HgAs₂ (mercury arsenide) [P4₃2₁2, tetragonal]; phonons at Γ and the response to a field (r2SCAN); DC dielectric constant specified in the AMSET settings 17.5; effective polar optical phonon energy 9 meV
Na4InGa3Bi2Sb14 [Pm], temperature: 600, bands: hse06, carriers: electrons, doping: 19; phonons at Γ and the response to a field (r2SCAN+rVV10); DC dielectric constant specified in the AMSET settings 19.6; effective polar optical phonon energy 13 meV